BeHg3S3Te (space group #160) by MACE-MPA-0 (machine-learned potential) -> volume of the unit cell (hexagonal axes, 24 atoms) 614.9 Å³
AgCdCuI4 (space group #5) by DFT (r2SCAN) -> unit-cell volume 500.3 Å³, number of formula units Z 2
AuPt8 (space group #71) by PET-OMAD-S (machine-learned potential) -> unit-cell volume 273.6 Å³, number of atoms in the cell 18, volume per atom 15.20 Å³
Ag4CdSc5 (space group #123) by r2SCAN-L -> unit cell volume (Z = 1) 204.7 Å³
YAsS (space group Pnma) by DFT (r2SCAN) -> cell volume 250.2 Å³, number of formula units Z 4
Ge4SSe3 (space group #2) by rev-vdW-DF2 -> conventional cell volume 364.4 Å³, number of formula units Z 2, volume per atom 22.78 Å³
AuCu2Ti (space group F-43m) by SevenNet-l3i5 (machine-learned potential) -> conventional cell volume 234.8 Å³, number of formula units Z 4
Cr2(CN2)3 (chromium(III) carbodiimide) (space group #12) by DFT (r2SCAN) -> volume of the conventional unit cell (22 atoms) 243.5 Å³
IrMg2Zn2 (space group #15) by PET-OMAD-S (machine-learned potential) -> unit cell volume (20 atoms) 306.6 Å³
InO6Ti3 (space group #146) by DFT (PBEsol) -> unit-cell volume (hexagonal axes) 328.1 Å³, number of formula units Z 3, volume per atom 10.94 Å³
Cl8GdH32MgN16Zn2 (space group #12) by r2SCAN+rVV10 -> cell volume (Z = 2) 1176 Å³
NaTlSe2S (space group Cm) by DFT (r2SCAN) -> unit cell volume (Z = 2) 284.6 Å³, volume per atom 28.46 Å³
NiRu5 (space group #187) by DFT (PBE) -> conventional cell volume 80.31 Å³, number of formula units Z 1
AuRbSe3 (space group #15) by r2SCAN+rVV10 -> unit-cell volume 591.6 Å³, number of atoms in the cell 20
TlFeCl3 (space group C2/c) by r2SCAN+U+rVV10 -> conventional cell volume 489.6 Å³, number of atoms in the cell 20
alpha-tricalcium dinitride by DFT (r2SCAN) -> conventional cell volume 1482 Å³, number of formula units Z 16, volume per atom 18.53 Å³
TiSiC2 (space group R3m) by DFT (PBEsol) -> cell volume V (hexagonal axes) 139.6 Å³, number of formula units Z 3
C3In2N6 (space group #149) by DFT (r2SCAN) -> volume of the unit cell 927.3 Å³, number of atoms in the cell 66
SeTeW (space group #187) by PBE+D3(BJ) -> unit cell volume 262.2 Å³, number of formula units Z 4
Tl4GeS4 (space group Cc) by r2SCAN+rVV10 -> unit cell volume 982.8 Å³, number of atoms in the cell 36
AcBa4Ir3O12 (space group #12) by DFT (r2SCAN) -> unit cell volume (Z = 2) 629.2 Å³
Ba2Mn2Sb2O (space group P63/mmc) by DFT (PBEsol) -> volume of the conventional unit cell 367.2 Å³, number of atoms in the cell 14
CoFe (space group #67) by DFT (PBEsol) -> unit-cell volume 87.26 Å³, number of formula units Z 4
GeSi3Ti2 (space group #20) by DFT (r2SCAN) -> unit cell volume 346.3 Å³, number of formula units Z 4